Simulation summary

crystal  symmetry  system  functional  remark  net spin moment [Bohr magnetons per atom]
Pd₂ZrAl  P4/mmm  -  DFT-r2SCAN  -  0.12
La₂Pd₁₂Si₇  P3̄  -  DFT-r2SCAN  -  0.00
Mn₅Fe₄Rh  P4/mmm  -  PBEsol+SOC  -  1.60
BaCdHf7O16  R3  -  r2SCAN0  -  0.00
V₂Cr₂GaSnC₂  P3m1  superlattice with a 1 + 1 repeat  DFT-r2SCAN  -  0.59
RbCrSe₂(112̄0) slab  R3̄m  d_slab = 7.6 Å  mBEEF  -  0.75
InSiS  R3m  -  r2SCAN+rVV10  -  0.00
ZnFeO₂  Cm  -  r2SCAN+U  -  0.00
Zn₂Fe₃VO₈  C2/m  -  r2SCAN+U  -  0.00
PtV₂Se₆  C2/m  alternating spin-up and spin-down (010) planes  rev-vdW-DF2  -  0.00
C8H9F8N4NiSb  P4/nmm  -  r2SCAN+rVV10  -  0.00
TiNb₂C₂  C2/c  -  DFT-r2SCAN  -  0.00
Na₂AlNiO₄  P2/m  pressurized to 6 GPa  r2SCAN0  not the ground state  0.00
NaSr₃Ti₂V₂N₈  P4mm  -  DFT-r2SCAN  -  0.00
La₅U₂S₁₂  C2/m  -  r2SCAN+rVV10  -  0.00
copper(II) hexafluorotitanate  P1̄  -  DFT-HSE06  the magnetic order is undecided  0.00